Calculated properties

We ran r2SCAN on the (010) surface of YNi4Si in Cmmm (ending in Ni over 2 Ni and, on the other side, ending in YSi over Ni) and found that its mean specific surface energy is 2.02 J m-2 and its mean surface stress (fxx + fyy)/2 (tension positive) is 1.4 N/m. We ran rVV10 on neutral antisite Se on the W sublattice (site 2 of 3) in NbW3SSe7 in #6 (24-atom cell, μi = μi(pure element)) (remark: doubtful: the cell, or its vacuum, may be too small for this result) and found that its defect formation enthalpy ΔHf is 4.21 eV. When mobile holes (h⁺) in Ba2GeTe2S2 in #11 is calculated with r2SCAN + spin-orbit coupling (remark: The undoped crystal's own electrons and holes change the coefficient by 10 μV/K or more up to 10¹⁸ per cm³ at 900 K, and the second set's often at heavier doping and lower temperature too. Those values hang on the gap, and on giving electrons and holes the same relaxation time. r2SCAN usually makes a gap too narrow. HSE06 gives these bands a gap of 1.49 eV), the thermopower at 600 K for a doping level of 1e+18 cm⁻³ is 536 μV K⁻¹, the thermopower at 600 K for a doping level of 1e+19 cm⁻³ is 340 μV K⁻¹, the thermopower at 600 K for a doping level of 1e+20 cm⁻³ is 162 μV K⁻¹ and the thermopower at 600 K for a doping level of 1e+21 cm⁻³ is 43 μV K⁻¹. We ran PET-MAD-S 1.6+D3(BJ) (machine-learned potential) on MgZrTeO6 in P312 and found that its lowest zone-centre optic mode frequency (negative when imaginary) is 55.15 cm⁻¹. We ran r2SCAN+rVV10 on the 237Np Mössbauer resonance in Np(HF2)F4 in #12 and found that its isomer shift at Np nuclei (NpAl2 standard) is -35 mm/s. We ran r2SCAN on La2Mg2Sn3 in #12 and found that its mean atomic volume is 30.2 Å^3/atom. We ran r2SCAN on Al5N2AsSb2 in R3m (remark: doubtful: it relaxed to a cell whose proportions differ from the given one's by over 8%) and found that its lowest zone-centre optic mode frequency (negative when imaginary) is 38.69 cm⁻¹. We ran r2SCAN on Ag2HfF6 in #136 and found that its splitting of the top two valence bands is 0.00 eV. When Sc7GeS5 in Cmcm is calculated with r2SCAN, the average Bader volume of Sc is 12.0 Å^3, the average Bader volume of Ge is 33.6 Å^3 and the average Bader volume of S is 24.7 Å^3. When MnPtO4 in #18 is calculated with r2SCAN+U, the mean atomic volume is 9.9 Å^3/atom. We ran r2SCAN with HSE06 band edges on the Zn vacancy in ZnGa2GeN4 in #121 and found that its E_ZPL (electron capture, initial charge -1) is 1.44 eV, its lattice relaxation energy for electron capture by the -1 charge state is 0.55 eV, its mean energy of the phonons coupled to electron capture by a center of charge -1 is 58 meV, its lower limit on the Huang–Rhys factor for electron capture by a center of charge -1 is 9.5, its configuration-coordinate crossing-point barrier for electron capture by the -1 charge state is 0.36 eV and its PL peak position for radiative electron capture by the -1 charge state is 0.89 eV. When MnRu4Al3 in #123 is calculated with r2SCAN (remark: metallic, and in good metals electrons carry most of the heat), the K/G is 1.71, the longitudinal wave speed cL is 6.81 km/s, the S-wave velocity VS is 3.90 km/s, the average sound velocity is 4.34 km/s, the Debye temperature is 547 K and the theoretical minimum κL is 1.5 W/(m K). We ran r2SCAN+rVV10 on HgMnH6 in #12 and found that its formation energy per atom is 0.39 eV per atom. We ran PET-OMAD-S (machine-learned potential) on alpha-nickel sulphide in #194 and found that its VRH shear modulus G is 19.55 GPa, its modulus of elasticity (Hill average) is 56.12 GPa, its ΔE relative to R3m is 93.79 meV atom⁻¹, its polycrystalline Poisson's ratio ν (Hill average) is 0.436, its vL (polycrystal) is 5.381 km/s and its polycrystalline transverse sound velocity is 1.818 km/s. We ran r2SCAN with HSE06 band edges on a ReSi/Si(001) Schottky junction, with S segregated at the interface (remark: this method failed its lab check) and found that its n-type Schottky barrier height is 0.43 eV and its p-type Schottky barrier height is 0.69 eV. When (ClOF3)(ClF3) in #19 is calculated with r2SCAN+rVV10, the theoretical density is 2.58 g/cm3 and the cohesion energy is 1.84 eV per atom.